Computed values

r2SCAN+rVV10 run on K6Po2Te (space group Immm, No. 71) finished: volume of the unit cell (Z = 2) = 838.1 Å³
DFT-r2SCAN run on cubic double perovskite Ba2YTaO6 finished: unit-cell volume (40 atoms) = 606.0 Å³
PET-OMat-S (machine-learned potential) run on GeSi3C4 (space group P-4m2, No. 115) finished: unit-cell volume = 87.04 Å³, number of formula units Z = 1, volume per atom = 10.88 Å³
DFT-PBEsol run on HfVSi2 (space group Pmmm, No. 47) finished: unit-cell volume = 59.26 Å³, number of atoms in the cell = 4, volume per atom = 14.82 Å³